Computed values

| Compound | Space group | Functional | Result |
|---|---|---|---|
| HfZr$_{5}$C$_{3}$N$_{3}$ | Cm | r²SCAN | conventional cell volume 299.6 Å³; number of formula units Z 2; volume per atom 12.48 Å³ |
| CdGa$_{2}$Se$_{4}$ | C2 | PET-OMat-S (machine-learned potential) | conventional cell volume 379.7 Å³; number of atoms in the cell 14 |
| RbSbClF$_{3}$ | I$\bar{4}$2m | r²SCAN | cell volume 1048 Å³; number of atoms in the cell 48 |
| CuPbSeTe | Amm2 | r2SCAN+rVV10 | volume of the unit cell (Z = 2) 202.8 Å³; volume per atom 25.35 Å³ |
| Y$_{2}$B$_{3}$C$_{2}$ | Cmmm | r²SCAN | cell volume (14 atoms) 169.5 Å³ |
| NaYCl$_{4}$ | P2/c | r2SCAN0 | volume of the unit cell (12 atoms) 328.1 Å³ |
| Sr2UAg2S5 | C2/m | MACE-MPA-0 (machine-learned potential) | unit cell volume 482.5 Å³; number of formula units Z 2; volume per atom 24.12 Å³ |
| wurtzite SiGe | - | vdW-DF3-opt2 | volume of the unit cell 85.64 Å³; number of formula units Z 2 |
| CoSnH3 | Cmcm | PBE+D3(BJ) | unit cell volume 199.8 Å³; number of formula units Z 4 |
| Ti$_{2}$N$_{2}$F | C2/m | r²SCAN | cell volume V 219.0 Å³; number of atoms in the cell 20; volume per atom 10.95 Å³ |
| MnPt$_{3}$O$_{7}$ | R$\bar{3}$ | r2SCAN+U+rVV10 | volume of the unit cell (hexagonal axes, 66 atoms) 816.4 Å³; volume per atom 12.37 Å³ |
| La$_{2}$Ni$_{4}$RhB$_{4}$ | Fmmm | PBEsol | volume of the unit cell 551.1 Å³; number of formula units Z 4 |
| BiAlO$_{3}$ | R3m | rSCAN | cell volume V (hexagonal axes, Z = 6) 383.5 Å³ |
| TiCuB | P$\bar{3}$m1 | PET-OMat-S (machine-learned potential) | cell volume 70.36 Å³; number of atoms in the cell 6 |
| InC$_{4}$S$_{2}$F$_{2}$ | P$\bar{1}$ | rev-vdW-DF2 | cell volume V 272.8 Å³; number of atoms in the cell 18; volume per atom 15.16 Å³ |
| Na$_{2}$AgHgCl$_{5}$ | Cmc2$_{1}$ | r2SCAN+rVV10 | unit cell volume 868.0 Å³; number of formula units Z 4; volume per atom 24.11 Å³ |